DFT results

According to r2SCAN, Os3Si (Fm-3m) has a unit cell volume of 221.1 Å³, a number of formula units Z of 4 and a volume per atom of 13.82 Å³.
At the r2SCAN level, In2GaP2Sb (Imm2) shows a unit-cell volume (12 atoms) of 319.1 Å³.
According to r2SCAN+U+rVV10, RbNa$_{2}$MnCl$_{6}$ (P1, triclinic) has a cell volume V (Z = 1) of 260.2 Å³.
According to revPBE+D3, CeCoIn$_{5}$ (P4/mmm, tetragonal) has a cell volume (7 atoms) of 154.9 Å³.
According to r2SCAN, NdCuSb$_{2}$ (P4/nmm, tetragonal) has a unit-cell volume of 192.8 Å³ and a number of atoms in the cell of 8.
At the r2SCAN level, hexagonal Na3Bi (P63/mmc) shows a volume of the unit cell of 244.5 Å³ and a number of formula units Z of 2.
At the PBEsol level, calcium metavanadate (C2/m, monoclinic) shows a unit cell volume (18 atoms) of 218.2 Å³ and a volume per atom of 12.12 Å³.
According to PBE, Si (C2/m) has a unit cell volume (16 atoms) of 339.6 Å³.
At the optB88-vdW level, Hf$_{4}$Al (I4/m, tetragonal) shows a cell volume V of 207.9 Å³ and a number of atoms in the cell of 10.
At the r2SCAN level, CaMn$_{2}$Nb$_{3}$O$_{9}$ (P3c1, trigonal) shows a unit cell volume of 356.1 Å³ and a number of atoms in the cell of 30.
According to r2SCAN, CuCdZnAlTe$_{4}$ (Pc, monoclinic) has a unit-cell volume of 470.7 Å³ and a number of atoms in the cell of 16.
At the PBEsol level, Cu3Ni3In2Sb2 (Pmm2) shows a volume of the unit cell (Z = 1) of 159.4 Å³ and a volume per atom of 15.94 Å³.
At the HSEsol level, Y3Cu4W8O28(AsO4) (C2) shows a cell volume V of 1149 Å³ and a number of formula units Z of 2.
At the PET-OMAD-S (machine-learned potential) level, NbWGeSi3 (Amm2) shows a unit-cell volume of 170.9 Å³ and a number of formula units Z of 2.
At the PBEsol level, alpha-lead orthovanadate shows a cell volume V (Z = 2) of 386.6 Å³.
According to HSE06, Sr$_{2}$ZnAs$_{2}$ (Pmmn, orthorhombic) has a unit cell volume of 273.1 Å³, a number of atoms in the cell of 10 and a volume per atom of 27.31 Å³.
According to r2SCAN, LiSn$_{4}$Se$_{8}$ (R3m, rhombohedral) has a cell volume V (hexagonal axes) of 2052 Å³ and a number of formula units Z of 6.
At the PET-OMAD-S+D3(BJ) (machine-learned potential) level, Al$_{4}$B$_{3}$P$_{7}$ (Cm, monoclinic) shows a cell volume V of 441.6 Å³ and a number of formula units Z of 2.
According to SevenNet-l3i5 (machine-learned potential), KAgGeO3 (C2/c) has a cell volume V (Z = 4) of 404.7 Å³ and a volume per atom of 16.86 Å³.
At the r2SCAN level, SrPd$_{2}$Ge$_{2}$ (I4/mmm, tetragonal) shows a cell volume V (Z = 2) of 199.6 Å³.
According to r2SCAN, MnAu6Zn12 (R-3) has a unit cell volume (hexagonal axes, 57 atoms) of 889.8 Å³ and a volume per atom of 15.61 Å³.
According to r2SCAN, Cs$_{2}$MoF$_{5}$ (P4/mmm, tetragonal) (remark: not the ground state) has a unit cell volume (8 atoms) of 183.9 Å³.
At the r2SCANh level, LaCrH$_{6}$ (R$\bar{3}$m, rhombohedral) shows a unit-cell volume (hexagonal axes, Z = 3) of 230.6 Å³.
At the r2SCAN level, LiTiIn$_{4}$ (Pmmm, orthorhombic) shows a cell volume V (6 atoms) of 130.4 Å³ and a volume per atom of 21.74 Å³.